Simulation summary

NbSeS (space group P$\bar{3}$m1, trigonal) / r²SCAN+D4 (remark: the magnetic order is undecided) / total spin moment: 0.83 μB/formula unit
Nb2C (space group Pbcn) / r2SCAN / net moment: 0.00 μB/formula unit
CH$_8$CuN$_2$O$_5$P$_2$ (space group C2/c, monoclinic) / r²SCAN+rVV10 / total spin moment per formula unit: 1.00 μB
VPt$_2$Te$_6$ (space group P$\bar{3}$m1, trigonal) / TPSS (remark: another spin order may be lower) / total magnetic moment: 1.69 μB per formula unit
PbGa2NpCl8 (space group P2/m) / r²SCAN+rVV10 / net moment m per formula unit: 0.00 μ_B
Sr$_4$N$_2$S (space group Pnma, orthorhombic) / r2SCAN / net moment m per formula unit: 0.00 μ_B
ZrRu$_2$N$_3$ (space group P4/mmm, tetragonal) / WC (remark: another spin order may be lower) / net magnetic moment: 0.57 μB/formula unit
ErScO2 (space group R-3m) / WC (remark: another spin order may be lower) / magnetic moment: 2.69 μB per formula unit